tetragonal Ga4Mn3PdY2 (space group No. 115) was studied in PET-OMat-S (machine-learned potential) (remark: doubtful: it relaxed to a cell whose proportions differ from the given one's by over 8%), where its conventional cell volume equals 182.9 Å³ and its number of atoms in the cell equals 10.
trigonal GaIrBa2 (space group No. 164) was studied in r2SCAN meta-GGA, where its conventional cell volume equals 127.0 Å³, its number of atoms in the cell equals 4 and its volume per atom equals 31.74 Å³.
monoclinic Pu3SrBa4O12 (space group No. 12) was studied in r2SCAN+U, where its conventional cell volume equals 680.0 Å³ and its number of atoms in the cell equals 40.
orthorhombic AlAuTi (space group No. 71) was studied in DFT (PBEsol), where its conventional cell volume equals 190.7 Å³, its number of formula units Z equals 4 and its volume per atom equals 15.89 Å³.
L10 PtZn (space group P4/mmm) was studied in DFT-LDA, where its conventional cell volume equals 27.10 Å³, its number of atoms in the cell equals 2 and its volume per atom equals 13.55 Å³.
Within mBEEF, orthorhombic GaZnTiIn (space group No. 47) is found to have a conventional cell volume (4 atoms) of 66.75 Å³ and a volume per atom of 16.69 Å³.
cubic Ni4HfSc (space group No. 216) was studied in DFT (PBEsol), where its conventional cell volume equals 317.7 Å³ and its number of atoms in the cell equals 24.
rhombohedral PbSi2N4 (space group No. 160) was studied in GFN1-xTB (tight binding), where its conventional cell volume (hexagonal axes) equals 452.5 Å³ and its number of atoms in the cell equals 42.
Within DFT (PBE), tetragonal AuNa3Br4 (space group No. 139) is found to have a conventional cell volume (16 atoms) of 426.7 Å³.
rhombohedral GaIn2YO6 (space group No. 146) was studied in PET-MAD-S 1.6 (machine-learned potential), where its conventional cell volume (hexagonal axes) equals 366.9 Å³ and its number of atoms in the cell equals 30.
trigonal PbI (space group No. 164) was studied in rev-vdW-DF2, where its conventional cell volume (Z = 2) equals 152.5 Å³.
Within r2SCAN meta-GGA, monoclinic In7P6Sb (space group No. 8) is found to have a conventional cell volume of 753.7 Å³, a number of formula units Z of 2 and a volume per atom of 26.92 Å³.
Within r2SCAN meta-GGA, LuTaO4 (space group P-4m2) is found to have a conventional cell volume (Z = 1) of 66.78 Å³.
Within PET-OMAD-S (machine-learned potential), trigonal Ga6PAs5 (space group No. 156) is found to have a conventional cell volume (Z = 1) of 267.1 Å³.
sulvanite Cu3NbSe4 (space group P-43m) was studied in DFT-LDA, where its conventional cell volume (Z = 1) equals 167.6 Å³.
tetragonal InNaSe2 (space group No. 122) was studied in r2SCAN meta-GGA, where its conventional cell volume equals 485.8 Å³, its number of formula units Z equals 4 and its volume per atom equals 30.36 Å³.